{"formula": "Fe2Ti2Zr2As3", "sg": "Amm2, No. 38", "xc": "r2SCAN", "density of states within about 0.4 eV of the Fermi energy [states/eV per atom]": 0.834}
{"formula": "inverse spinel SnMg2O4", "sg": "Imma, No. 74", "case": "oxygen interstitial, at the chemical potential limit most favorable to the defect", "xc": "r2SCAN with HSE06 band edges", "remark": "further charges may be stable", "defect formation energy at mid-gap [eV]": 3.03}
{"formula": "niccolite (NiAs)", "xc": "r2SCAN", "unscreened Drude ħω_p [eV]": 6.65, "lowest bare plasma energy over all polarisations [eV]": 6.53, "−Re(ε)/Im(ε) at a wavelength of 633 nm": 0.69, "solar absorptivity of the opaque material [%]": 33, "daylight transmittance of a 10 nm film [%]": 32}
{"formula": "Mg2CaB30C6N24", "sg": "P-3, No. 147", "xc": "HSE06", "theoretical minimum direct band gap [eV]": 1.92}
{"formula": "Ga2RaBr6", "sg": "R3, No. 146", "xc": "r2SCAN+D3(BJ)", "remark": "doubtful", "harmonic mean of the directional hole effective masses [m₀]": 2.343}
{"formula": "ZnAs2F12", "sg": "P-1, No. 2", "case": "n-type carriers", "xc": "r2SCAN with spin–orbit coupling", "maximum PF/τ at 300 K [×10¹⁰ W/(m K² s)]": 3.6, "maximum PF/τ at 600 K [×10¹⁰ W/(m K² s)]": 9.8, "maximum PF/τ at 900 K [×10¹⁰ W/(m K² s)]": 17}
{"formula": "MnZrP", "sg": "Pnma, No. 62", "case": "neutral missing zirconium atom, zirconium chemical potential at its upper limit", "xc": "r2SCAN", "unrelaxed E_form [eV]": 3.27, "variation of the total magnetic moment [μ_B]": 2.9}
{"formula": "SnRh2MgO6", "sg": "R3, No. 146", "xc": "r2SCAN", "remark": "signs depend on the cell's orientation", "electronic contribution to the Pockels coefficient r33 [pm/V]": -1.75, "electronic contribution to the Pockels coefficient r22 [pm/V]": 0.96, "electronic contribution to the Pockels coefficient r13 [pm/V]": 0.27, "electronic contribution to the Pockels coefficient r11 [pm/V]": -0.26, "electronic contribution to the Pockels coefficient r51 [pm/V]": 0.26, "electronic contribution to the Pockels coefficient r41 [pm/V]": 0.00}
{"formula": "Zr6Ge2B", "sg": "P-62m", "xc": "r2SCAN", "spectral reflectance R(λ) at 450 nm [%]": 36, "spectral reflectance R(λ) at 550 nm [%]": 53, "spectral reflectance R(λ) at 633 nm [%]": 60, "spectral reflectance R(λ) at 650 nm [%]": 60}
{"formula": "GaTaO4", "sg": "F-43m", "xc": "r2SCANh+SOC", "theoretical minimum direct band gap [eV]": 6.259}
{"formula": "Li2Na2B2O5", "sg": "Cmcm, No. 63", "case": "(110) surface, top layer a half-occupied layer of Na, then Na", "xc": "r2SCAN", "occupied surface-state level above the bulk VBM [eV]": 0.43, "bulk CBM minus lowest unoccupied surface-state energy [eV]": 1.32, "directionally averaged tensile surface stress [N/m]": -0.3}
{"formula": "Mg3YRb2F12", "sg": "R-3m, No. 166", "xc": "HSE06", "theoretical band gap in one spin channel [eV]": 8.77}
{"formula": "C4H6N11NaO2", "sg": "C2/c", "case": "electrons", "xc": "r2SCAN with spin–orbit coupling", "Seebeck coefficient (1e+18 cm⁻³ doping, 300 K) [μV/K]": -701, "Seebeck coefficient (1e+19 cm⁻³ doping, 300 K) [μV/K]": -503, "Seebeck coefficient (1e+20 cm⁻³ doping, 300 K) [μV/K]": -306, "Seebeck coefficient (1e+21 cm⁻³ doping, 300 K) [μV/K]": -118}
{"formula": "SnLiRbCl4", "sg": "P2_1/m, No. 11", "xc": "r2SCAN+rVV10 shifted to the HSE06 gap", "direct absorption onset at α = 1 μm⁻¹ [eV]": 4.48, "theoretical onset energy in excess of the band gap E_g [eV]": 0.06, "direct absorption onset at α = 10 μm⁻¹ [eV]": 4.64, "589 nm absorption coefficient due to k-conserving transitions [per μm]": 0.00, "ideal solar cell efficiency η (thickness L = 0.5 μm, direct absorption) [%]": 0.0}
{"formula": "InAu3Pd", "sg": "Cmcm, No. 63", "xc": "r2SCAN", "imaginary part of the dielectric constant due to interband transitions at 0.5 eV": 40, "imaginary part of the dielectric constant due to interband transitions at 0.75 eV": 24, "imaginary part of the dielectric constant due to interband transitions at 1 eV": 24, "imaginary part of the dielectric constant due to interband transitions at 1.25 eV": 24, "imaginary part of the dielectric constant due to interband transitions at 1.5 eV": 16, "imaginary part of the dielectric constant due to interband transitions at 2 eV": 8.8}
{"formula": "Ba2NiReO6", "sg": "Fm-3m", "xc": "r2SCAN+U", "ε_1 at 633 nm": 5.3, "ε_2 at 633 nm": 0.02}
{"formula": "MgAc2H8", "sg": "Imm2, No. 44", "xc": "r2SCAN", "theoretical E_gap [eV]": 2.50}
{"formula": "UCd2Na3Se6", "sg": "C2/m, No. 12", "xc": "r2SCAN+rVV10", "energy above hull (E_hull) [meV per atom]": 8, "atomisation energy per atom [eV/atom]": 3.54, "ρ [g/cc]": 5.76, "ΔE_f with SOC [eV/atom]": -1.192}
{"formula": "Nb11.3Ti8.3W5.3Zr4.7O70.3 glass", "xc": "r2SCAN+rVV10", "remark": "a learned potential made the glass", "Cahill-Pohl lower limit to the thermal conductivity at 300 K [W/(m·K)]": 0.83, "Cahill-Pohl minimum thermal conductivity at high temperature [W/(m·K)]": 0.90, "longitudinal sound velocity v_l [km/s]": 4.49, "shear wave velocity [km/s]": 2.51}
{"formula": "AlMn4GeC2", "sg": "P-6m2, No. 187", "xc": "r2SCAN", "largest sphere-integrated spin magnetic moment [μ_B]": 2.26, "average spin splitting within 1 eV below the valence band maximum [eV]": 0.023, "splitting between spin-up and spin-down bands averaged over the bottom 1 eV of empty states [eV]": 0.017, "maximum current spin polarization [%]": 0.0, "energy difference E_non-AM − E_AM between the most stable non-altermagnetic and altermagnetic orders [meV per magnetic atom]": 7.1}
{"formula": "BiCaSe2F", "sg": "P4/nmm, No. 129", "xc": "r2SCAN+rVV10", "conduction-band effective mass [m₀]": 0.19}
{"formula": "Ti2PaO6", "sg": "P-31m, No. 162", "xc": "r2SCAN", "absolute value of the spin moment μ_S at the Ti site (SOC included) [μ_B]": 0.29}
{"formula": "Zn2AuMg", "sg": "I4/mmm, No. 139", "xc": "optB86b-vdW", "average volume per atom [Å³ per atom]": 15.9}
{"formula": "orthorhombic AlGaN2(010) [wurtzite (10-10)] covered by cubic ScPt(110)", "xc": "r2SCAN+rVV10", "shortest interfacial contact distance [Å]": 2.10, "interface dipole [eV]": -0.733}
{"formula": "Ag5ZrMg4", "sg": "P4/mmm, No. 123", "case": "(110) surface, 8.9 Å thin film", "xc": "SevenNet-l3i5 (machine-learned potential)", "surface formation energy [J/m²]": 0.77}
{"formula": "ZnCd3Te4", "sg": "I-42m, No. 121", "xc": "r2SCAN and r2SCAN+rVV10", "ε_∞": 7.60, "ε_ionic": 2.90, "index of refraction (n)": 2.76, "birefringence Δn": 0.009, "electronic zero-frequency reflectivity R(0)": 0.219, "electronic polarizability volume [Å³ per formula unit]": 43.1}
{"formula": "W2Nb5", "sg": "I4/mmm, No. 139", "case": "neutral missing niobium atom (site 2 of 3), 35-site supercell", "xc": "PBEsol", "density of states within about 0.4 eV of the Fermi energy [states/eV per atom]": 1.002}
{"formula": "Ga2Mg3Sr2", "sg": "C2/m, No. 12", "xc": "r2SCAN", "second-order elastic constant C44 [GPa]": 28.8, "second-order elastic constant C55 [GPa]": 25.3, "second-order elastic constant C66 [GPa]": 19.6, "second-order elastic constant C15 [GPa]": -10.0, "second-order elastic constant C25 [GPa]": 11.5, "second-order elastic constant C35 [GPa]": -11.3}
{"formula": "ZrSHCl", "sg": "R3m, No. 160", "xc": "r2SCAN", "theoretical minimum direct band gap [eV]": 2.529}
{"formula": "KNaTe", "sg": "Pnma", "case": "interstitial Te", "xc": "r2SCAN+rVV10 with HSE06 band edges", "no-phonon line energy for hole trapping by the defect in charge state -2 [eV]": 2.35, "lattice reorganization energy λ (h⁺ capture, initial q = -2) [eV]": 0.74, "emission peak energy for radiative hole capture in charge state -2 [eV]": 1.61, "emission linewidth at 300 K for hole capture by the -2 charge state [eV]": 0.47}
{"formula": "RbBrO4", "sg": "Pnma", "xc": "r2SCAN", "absolute value of the nuclear quadrupole coupling constant of bromine [MHz]": 3.70, "max. NQR freq. (Br) [MHz]": 1.95}
{"formula": "Tl2HAsO4", "sg": "P1", "xc": "r2SCAN", "energy above hull (E_hull) [meV per atom]": 16, "atomisation energy per atom [eV/atom]": 3.76, "ρ [g/cc]": 6.43, "ΔE_f with SOC [eV/atom]": -1.125}